First-principles data

Crystal & Space group & Method & Result \\
\hline
TiCo6Ge5 & Cmmm & DFT-r2SCAN & cell volume V (24 atoms) 292.8 Å³ \\
Ba$_3$P$_4$ & No. 43 & CHGNet 0.3.0 (machine-learned potential) & cell volume V 1746 Å³; number of formula units Z 8 \\
TiO2 & P42/nmc & DFT (LDA) & cell volume V 55.96 Å³; number of atoms in the cell 6 \\
In$_2$Te$_3$ & No. 44 & DFT (LDA) & cell volume V (10 atoms) 343.5 Å³ \\
RhAuPb$_4$ & No. 97 & DFT-PBE & cell volume V (12 atoms) 305.6 Å³ \\
La2InTe & P4/mmm & DFT-PBEsol & cell volume V 132.8 Å³; number of atoms in the cell 4 \\
Sn & Pm-3m & r2SCAN+D3(BJ) & cell volume V (1 atom) 27.93 Å³ \\
In$_2$AlSb$_3$ & No. 119 & SevenNet-0 (machine-learned potential) & cell volume V 412.7 Å³; number of formula units Z 2 \\
LiI & No. 194 & DFT-PBEsol & cell volume V (Z = 2) 122.8 Å³ \\
Fe$_5$Ir$_3$ & No. 65 & DFT-r2SCAN & cell volume V 211.0 Å³; number of formula units Z 2 \\
C$_4$H$_{12}$I$_6$O$_4$Ta$_2$ & No. 2 & r2SCAN+D3(BJ)-ATM & cell volume V (28 atoms) 489.7 Å³; volume per atom 17.49 Å³ \\
Ca$_4$HfN$_4$ & No. 63 & DFT-r2SCAN & cell volume V 610.9 Å³; number of atoms in the cell 36 \\
HfAgGa$_2$ & No. 123 & DFT-r2SCAN & cell volume V (4 atoms) 68.64 Å³ \\
BaTiS$_3$ & No. 156 & optB88-vdW & cell volume V (5 atoms) 120.8 Å³ \\
SrYPtGa & Amm2 & WC & cell volume V (8 atoms) 202.3 Å³; volume per atom 25.29 Å³ \\
PtPO$_2$F$_6$ & No. 65 & rVV10 & cell volume V 263.7 Å³; number of formula units Z 2; volume per atom 13.18 Å³ \\
KCdZrF$_7$ & No. 63 & DFT-r2SCAN & cell volume V 632.0 Å³; number of formula units Z 4 \\
Li$_5$N$_2$ & No. 141 & DFT-r2SCAN & cell volume V (Z = 4) 311.4 Å³ \\
RbHgSb & No. 187 & HSEsol & cell volume V (3 atoms) 109.5 Å³ \\
NaLaZrO4 & P4/nmm & DFT-r2SCAN & cell volume V (14 atoms) 210.7 Å³; volume per atom 15.05 Å³ \\
Ti2ZnH2 & I4/mmm & r2SCAN+D3 & cell volume V 101.7 Å³; number of atoms in the cell 10 \\
Pb1 S3 Si1 & R3c & PET-OMAD-S (machine-learned potential) & cell volume V (hexagonal axes) 799.5 Å³; number of formula units Z 6 \\
YbRh$_3$B$_2$ & No. 191 & MACE-MPA-0 (machine-learned potential) & cell volume V 78.97 Å³; number of formula units Z 1 \\
CuInSSe & I212121 & optB88-vdW & cell volume V (16 atoms) 382.2 Å³ \\
AgInTe$_2$ & No. 115 & DFT-PBEsol & cell volume V 134.7 Å³; number of formula units Z 1 \\
Zr$_4$MoAl$_3$ & No. 139 & PET-OMat-S (machine-learned potential) & cell volume V (Z = 2) 307.6 Å³; volume per atom 19.23 Å³ \\
Ga$_2$NP & No. 156 & DFT-PBEsol & cell volume V (Z = 1) 62.05 Å³; volume per atom 15.51 Å³ \\
PtIn$_2$GeS$_5$ & No. 2 & r2SCAN+rVV10 & cell volume V (36 atoms) 772.9 Å³; volume per atom 21.47 Å³ \\
β-Co & - & DFT-PBEsol & cell volume V (4 atoms) 41.53 Å³ \\
T2-Ta5B2Si & I4/mcm & DFT-PBEsol & cell volume V (Z = 4) 441.3 Å³; volume per atom 13.79 Å³ \\
rhombohedral Pb$_2$ScTaO$_6$ & - & DFT-r2SCAN & cell volume V (hexagonal axes) 408.0 Å³; number of atoms in the cell 30 \\
Ti$_2$PdNiSi$_4$ & No. 6 & DFT-HSE06 & cell volume V 108.3 Å³; number of formula units Z 1 \\